First-principles data

Task: estimate the r2SCAN result for the (10-12) surface plane of Mg$_{2}$SrP$_{2}$ [No. 164] (half a plane of Sr termination above Mg).
Answer: surface relaxation Δz of the outer Sr atoms (relative to the slab center, outward positive) -0.13 Å